{"compound": "Cs2CrVBr6", "space_group": "C2/m, no. 12", "method": "r²SCAN+U+rVV10", "hull distance [meV atom⁻¹]": 2, "mass density [g/cm^3]": 4.51}
{"compound": "SrLaCrO4", "space_group": "I4mm, no. 107", "method": "r²SCAN+U", "vibrational free energy at 50 K [meV atom⁻¹]": 57, "vibrational free energy at 100 K [meV atom⁻¹]": 55, "vibrational free energy at 200 K [meV atom⁻¹]": 45, "vibrational free energy at 298 K [meV atom⁻¹]": 26, "vibrational free energy at 600 K [meV atom⁻¹]": -71, "vibrational free energy at 1000 K [meV atom⁻¹]": -255}
{"compound": "LaMgGa", "space_group": "P-62m, no. 189", "system": "conduction electrons", "method": "HSE06+SOC", "absolute Seebeck coefficient S(T = 900 K) at doping level N = 1e+18 cm⁻³ [μV K⁻¹]": -2, "absolute Seebeck coefficient S(T = 900 K) at doping level N = 1e+19 cm⁻³ [μV K⁻¹]": -3, "absolute Seebeck coefficient S(T = 900 K) at doping level N = 1e+20 cm⁻³ [μV K⁻¹]": -15, "absolute Seebeck coefficient S(T = 900 K) at doping level N = 1e+21 cm⁻³ [μV K⁻¹]": -67}
{"compound": "Hf2Al3", "space_group": "Fdd2, no. 43", "method": "r2SCAN", "5d orbital population per Hf atom (occupied states)": 3.2, "hafnium 5d band centre (filled states only, Fermi level at zero) [eV]": -1.73, "3p orbital population per Al atom (occupied states)": 2.2, "aluminum 3p band centre (filled states only, Fermi level at zero) [eV]": -3.14}
{"compound": "melt-quenched amorphous (SnO2)0.6(Al2O3)0.176(SiO2)0.224", "method": "r²SCAN with HSE06's shift", "remark": "a learned potential made the glass", "optical constant n at 633 nm": 1.868}
{"compound": "Cr3AsN", "space_group": "I4/mcm, no. 140", "system": "neutral missing chromium atom, 8h site at (0.17, 0.67, 0), Cr-rich conditions", "method": "r2SCAN", "unrelaxed E_form [eV]": 0.83, "change in net magnetic moment [Bohr magnetons]": 0.2}
{"compound": "ZrMo2(111)/SnSe(100) (Pnma)", "method": "r²SCAN+rVV10", "remark": "this method failed a lab check: work of separation", "work per unit area to separate the interface into two free surfaces [J m⁻²]": 2.75}
{"compound": "MgAu8In2", "space_group": "C2/m, no. 12", "method": "r2SCAN", "imaginary part of the interband dielectric function at 3 eV": 7.0, "imaginary part of the interband dielectric function at 5 eV": 4.3}